r2SCAN run on KO5SnV [C2/c, no. 15] finished: energy above hull = 33 meV/atom, cohesive energy = 5.13 eV/atom, density = 4.22 g/cm³, formation energy with spin-orbit coupling = -2.254 eV/atom
r2SCAN run on BaIrO6Sc [P312, no. 149] finished: energy above hull = 102 meV/atom, cohesive energy = 5.43 eV/atom, density = 5.56 g/cm³, formation energy with spin-orbit coupling = -2.087 eV/atom
r2SCAN+rVV10 run on BaAtCl [Pnma] finished: energy above hull = 0.0 meV/atom, density = 5.92 g/cm³, formation energy with spin-orbit coupling = -2.394 eV/atom
r2SCAN run on potassium pentafluorotellurate [Pbcm, no. 57] finished: energy above hull = 0.0 meV/atom, cohesive energy = 3.65 eV/atom, density = 3.58 g/cm³, formation energy with spin-orbit coupling = -2.565 eV/atom [measured: density = 3.55 g/cm³ (pycnometry in perfluorotetralin)]